| crystal | space group | theory | result |
|---|---|---|---|
| FeMn₃Hf₂ | P6₃/mmc, hexagonal | r²SCAN | cell volume V (12 atoms) 192.5 Å³ |
| Al₄Co₃Ag | P4/mmm, tetragonal | MACE-MPA-0 (machine-learned potential) | cell volume V 101.4 Å³; number of atoms in the cell 8 |
| In₂Ba₃O₅F₂ | I4/mmm, tetragonal | r²SCAN | cell volume V (24 atoms) 400.8 Å³ |
| cubic FeLaO₃ | Pm3̄m, cubic | HSE06 | cell volume V 60.22 Å³; number of formula units Z 1 |